DFT results

Br4 Nb1 O1 Rb1 (C2)
functional: r²SCAN+rVV10
rms displacement at 298 K (O, a): 0.152 Å
rms displacement at 298 K (O, b): 0.090 Å
rms displacement at 298 K (O, c): 0.148 Å
rms displacement at 298 K (Br, a): 0.141 Å
rms displacement at 298 K (Br, b): 0.153 Å
rms displacement at 298 K (Br, c): 0.137 Å